* Ag7Zn in Pmm2: PBEsol unit cell volume 130.5 Å³, number of atoms in the cell 8
* V2Nb2CN in P3m1: PBEsol volume of the unit cell (6 atoms) 72.51 Å³
* AgTa in Pm-3m: r2SCAN cell volume (2 atoms) 35.24 Å³
* ZrCuCsS3 in Cmcm: revPBE+D3 volume of the conventional unit cell (Z = 4) 553.9 Å³
* ordered Mg0.4Cd0.4Hg0.2Te in R3m: r2SCAN cell volume (hexagonal axes, 30 atoms) 1041 Å³
* CrNb4 in I4/m: PBEsol unit cell volume 162.7 Å³, number of atoms in the cell 10
* AuPtTi2 in I4/mmm: r2SCAN volume of the unit cell (Z = 2) 128.2 Å³
* Os3Ru5Ca2Sr2As8 in P2: r2SCAN volume of the conventional unit cell 381.8 Å³, number of formula units Z 1
* TaNaO2 in R3m: r2SCAN volume of the conventional unit cell (hexagonal axes, Z = 3) 131.2 Å³
* WSiC2 in P63/mmc: r2SCAN cell volume 73.68 Å³, number of atoms in the cell 8, volume per atom 9.210 Å³
* Al2Mo3TaTi4 in P4mm: MACE-MPA-0 (machine-learned potential) unit-cell volume (Z = 1) 163.8 Å³
* ordered Sr0.75Ca0.25Si2 in C222: PBEsol cell volume 521.6 Å³, number of atoms in the cell 24, volume per atom 21.73 Å³